Computed values

Crystal  Space group  Method  Poisson's ratio (Hill average)  Longitudinal speed of sound in a polycrystal [km/s]  Transverse speed of sound in a polycrystal [km/s]  Elastic Debye temperature [K]
KBaV$_2$O$_6$  Fm$\bar{3}$m  DFT-HSE06  0.232  8.309  4.907  721.8
Y$_3$AlO  Pm$\bar{3}$m  DFT-PBEsol  0.245  5.746  3.338  403.5